Within DFT-PBEsol, Ca$_{8}$Co [Fm$\bar{3}$m] (uniaxially strained by -0.75% along [110]) is found to have a strain-induced change in total energy of 0.198 meV atom⁻¹ and an applied uniaxial stress (σ > 0 for tension) of -0.243 GPa. Within DFT-r2SCAN, F$_{6}$LiNb [R$\bar{3}$] is found to have a pressure coefficient of the highest-frequency mode of -1.8 cm-1/GPa, a mode Grüneisen parameter of the highest-frequency phonon of -0.02, a minimum mode Grüneisen parameter for frequencies at or above 50 cm-1 of -0.2 and an incompressibility of 8.8 GPa. Within r²SCAN+rVV10, Cs$_{3}$PS$_{7}$Sn [P$\bar{1}$] is found to have an average QTAIM atomic volume of Cs of 37.8 Å³, an average QTAIM atomic volume of Sn of 17.6 Å³, an average QTAIM atomic volume of P of 10.1 Å³ and an average QTAIM atomic volume of S of 32.6 Å³. Ca2YNbO6 [Pc] was studied in DFT-r2SCAN, where its compression modulus equals 127 GPa. CaAlF5 [Immm] was studied in HSE06+BSE, where its binding energy of the lowest zero-momentum exciton equals 1.857 eV, its first bright exciton energy E$_{X}$ equals 7.890 eV and its n$_{BSE}$(589 nm) equals 1.406. Within DFT-r2SCAN, F$_{7}$YZr [P2$_{1}$] is found to have an average QTAIM atomic volume of Y of 11.8 Å³, an average QTAIM atomic volume of Zr of 9.9 Å³ and an average QTAIM atomic volume of F of 15.8 Å³. F$_{4}$GaIn [C2/c] was studied in DFT-r2SCAN, where its maximum phonon wavenumber equals 599 cm⁻¹, its first moment of the normalized phonon density of states equals 243 cm⁻¹, its Debye temperature θ$_{D}$ from the average phonon frequency equals 466 K, its largest phonon band gap equals 0 cm⁻¹, its zero-point energy equals 45.2 meV atom⁻¹ and its c$_{V}$(298 K) equals 0.498 kJ/(kg K). Within r²SCAN+rVV10, cubic LaTe (100)/cubic TiN (100) is found to have a work of separation of 0.82 J m⁻², a minimum atom–atom distance between film and substrate of 2.55 Å and a contact potential difference (CPD) of 0.16 eV. Pb3SSe2 [P-1] was studied in optB88-vdW, where its calculated largest E$_{g}$ near the Fermi energy equals 0.621 eV and its calculated energy separation between the highest filled and lowest empty states equals 0.621 eV. Within r²SCAN+rVV10, BiMgSbSr$_{2}$ [Cmc2$_{1}$] (temp. 300 K) is found to have a percentage ratio of third-order to harmonic forces under classical thermal sampling of 18, a four-phonon scattering as a percentage of all scattering of heat-carrying phonons of 12 and a percentage contribution of tunneling to thermal conductivity of 5. Within DFT-r2SCAN, Br$_{4}$CsGeRb [I4mm] (ε$_{biax}$ = +2% in the (110) plane) is found to have a lowest Γ-point phonon frequency excluding acoustic modes (imaginary reported as negative) of -76.87 cm⁻¹, a direction-averaged optical dielectric constant of 4.463 and a polarization-averaged long-wavelength refractive index of 2.113. La$_{4}$Ru$_{2}$Zn$_{3}$ [C2/m] was studied in DFT-r2SCAN, where its DOS at E$_{F}$ equals 0.71 per eV per atom.